With DFT-PBEsol, we obtain for PtFeO₄ (#44) a net spin moment of 0.00 μB per atom. With r2SCAN+rVV10, we obtain for C₅H₉ClI₅N₅O (#2) a formation energy per atom of -0.29 eV per atom. Calculations on a missing nitrogen atom (v_N) in β-trisilicon tetranitride with DFT-HSE06 yield a (-1/-2) charge transition level above the VBM of 5.05 eV, a (-1/-2) charge transition level below the CBM of 0.73 eV, a (-2/-3) charge transition level above the VBM of 5.42 eV and a (-2/-3) charge transition level below the CBM of 0.36 eV. Calculations on Ga₄Ti₂Zr (#139) with DFT-r2SCAN yield a CIELAB lightness L* of 74, a redness (a*) of -1, a CIE 1976 b* coordinate of 0.00 and a C* of 1. With DFT-r2SCAN, we obtain for SrSbF₅ (#57) an isochoric specific heat capacity (298 K) of 0.505 J/g·K. With r2SCAN+rVV10, we obtain for Mg₄CsP₃ (#123) a formation energy per atom of -0.81 eV per atom. With r2SCAN+rVV10, we obtain for Bi₅In₂Ca (#139) a distance between nearest bismuth atoms of 3.39 angstrom, a first-neighbor distance r(Ca–Bi) of 3.39 angstrom and a first-neighbor distance r(In–Bi) of 3.39 angstrom. With r2SCAN+DMFT at 600 K, we obtain for MnNbN (P4/nmm) (double counting: following, bands: r2scan, kelvin: 600) a magnetic-ion contribution to the states at the poorer edge of the DMFT gap (0 if there is no gap or a wide band sets it) of 0.00 %. With GAM, we obtain for TiW3S5Te3 (P3m1) a D(E) averaged from about 0.4 eV below to about 0.4 eV above EF of 0.315 states/eV per atom. With r2SCAN+U, we obtain for Mg7FeSi4O16 (P-1) a Fe 3d PDOS per atom integrated over occupied states of 6.2, an occupied Fe 3d band centre relative to the VBM of -3.23 eV, a Si 3p PDOS per atom integrated over occupied states of 0.9, an occupied Si 3p band centre relative to the VBM of -5.76 eV, an O 2p PDOS per atom integrated over occupied states of 5.3 and an occupied O 2p band centre relative to the VBM of -4.15 eV. Calculations on Mn₄WV (#164) (constrained to the NbWMn₄ lattice) with DFT-r2SCAN yield a nearest-neighbor distance averaged over all atoms of 2.446 angstrom and a V-site bond length averaged over the 16 nearest neighbours of 2.792 angstrom. Calculations on NiAlCrO4 (P4122) with r2SCAN+U yield a formation energy per atom of -2.42 eV per atom. With r2SCAN with spin–orbit coupling, we obtain for Ba2MgBi2 (Cmc21) a r2SCAN gap with SOC of 0.47 eV. Calculations on TiMo7 (P4/mmm) with PET-OMat-S (machine-learned potential) yield a volume per atom of 15.7 Å^3/atom. With r2SCAN+rVV10, we obtain for C₂₆H₁₈Cl₂N₂Pd (#2) a ΔE_hull of 202 meV atom⁻¹, a cohesive energy per atom of 5.33 eV per atom and a mass density of 1.67 g cm⁻³. Calculations on CuY₂P (#38) with DFT-r2SCAN yield an interband imaginary permittivity ε″ at 3 eV of 12 and an interband imaginary permittivity ε″ at 5 eV of 8.0. With r2SCAN with spin–orbit coupling, we obtain for Fe3S (I-4) a magnetocrystalline anisotropy field μ₀H_A of 0.12 T, a hardness parameter κ of 0.17 and a spin magnetization of 2.00 T. Calculations on HfSe2Cl12 (Fdd2) with r2SCAN+rVV10 shifted to the HSE06 gap yield an E_onset (direct absorption, α = 1/μm) of 4.14 eV, a calculated absorption edge offset above Eg of 0.05 eV, an E_onset (direct absorption, α = 10/μm) of 4.22 eV, a coefficient of direct absorption for 589 nm light of 0.00 per μm and an ideal solar cell efficiency for a 0.5 μm thick absorber with direct absorption only of 0.0 %. With DFT-r2SCAN, we obtain for K2NiF4-type Ca2GeO4 (I4/mmm) an εs of 20.8. With DFT-r2SCAN, we obtain for Cr₅Te₆ (#163) a size of the spin moment per tellurium atom with spin-orbit interaction included of 0.19 μB and a total spin moment M_spin with spin–orbit coupling (SOC) of 18.05 μB per formula unit. As measured, Na3Sb (P63/mmc) has a band gap of 1.1 eV (hexagonal, Na3As type, n-type). Calculations on Na3As-type trisodium antimonide (structure from r2SCAN with the rVV10 vdW correction) with G₀W₀@PBE yield a calculated min. direct gap of 1.17 eV. Calculations on γ-palladium dichloride (#14) (600 K) with r2SCAN+rVV10 yield a κL ∥ a (within one 100 nm grain) of 0.84 W m-1 K-1, a lattice contribution to the thermal conductivity along b within one grain of size 100 nm of 1.6 W m-1 K-1 and a c-axis κph within one 100 nm crystallite of 3.9 W m-1 K-1. Calculations on Cs2KGaP2 (Ibam) with DFT-HSE06 yield a calculated min. direct gap of 1.87 eV and a calculated band gap in the presence of spin-orbit coupling of 1.81 eV. With r2SCAN+rVV10, we obtain for C₁₆H₁₂MnN₂O₄ (#2) a net spin moment of 0.00 μB per atom. Calculations on Pt₂NiY₂ (#71) with DFT-r2SCAN yield an absorption cross section per unit volume of a small sphere in water from 400 to 700 nm of 18 μm²/μm³ and an absorption cross section per unit volume of a small sphere in water from 700 to 1350 nm of 5.4 μm²/μm³. With r2SCAN+rVV10, we obtain for RhOF (Pmmn) (at 300 K) a phonon frequency below which 50% of the heat is carried of 125 cm⁻¹ and a phonon frequency below which 90% of the heat is carried of 218 cm⁻¹. With r2SCAN+rVV10, we obtain for ScLaAs (#129) a d(log moment)/d(log volume) of 0.09. Calculations on AgRh₂ (#164) with DFT-r2SCAN yield a calculated VBM–CBM gap of 0.00 eV. With DFT-HSE06, we obtain for InGaHfF6 (C2) a high-frequency relative permittivity of 2.63, a refractive index of 1.62, an optical anisotropy Δn of 0.068, a sub-bandgap reflectance of 0.056 and an optical polarizability of 15.0 Å³ per formula unit. With r2SCAN+rVV10, we obtain for NbZrSe₄ (#10) an electric field gradient Vzz at Zr of -4.73 ×10²¹ V/m², an EFG asymmetry (Zr) of 0.34, an unsigned quadrupole coupling constant (QCC) of Zr of 20.1 MHz, a max. NQR freq. (Zr) of 5.91 MHz, an electric field gradient Vzz at Nb of -6.08 ×10²¹ V/m² and an EFG asymmetry (Nb) of 0.35. Calculations on MoZnCa₂O₆ (#14) (600 K) with DFT-r2SCAN yield a 3rd-order/2nd-order force ratio in percent for thermal displacements with classical statistics of 22, a four-phonon scattering as a percentage of all scattering of heat-carrying phonons of 16 and a percentage contribution of tunneling to thermal conductivity of 42. Calculations on a sulfur-on-hafnium substitution (S_Hf) in a-Hf₀.₁₆₆₇Si₀.₁₆₆₇O₀.₆₆₆₇ with DFT-HSE06 (remark: this method missed its lab check; a learned potential made the glass) yield a site-to-site standard deviation of the vertical transition level (+1 → 0) relative to the valence band maximum of 0.14 eV and a site-to-site standard deviation of the vertical transition level (-1 → 0) relative to the valence band maximum of 0.54 eV.